* Zn2Cd3Te5 (I-4m2): PET-OMat-S (machine-learned potential) cell volume V 670.3 Å³, number of formula units Z 2
* tetragonal Ba2OSb2Sr2 (I4/mmm, tetragonal): r²SCAN+rVV10 cell volume V 457.7 Å³, number of formula units Z 2
* Hf3TiC2Ge2 (P3m1): r²SCAN+SOC cell volume V 121.5 Å³, number of atoms in the cell 8, volume per atom 15.19 Å³
* L21 MgNi2Sn: r2SCAN cell volume V 228.0 Å³, number of atoms in the cell 16, volume per atom 14.25 Å³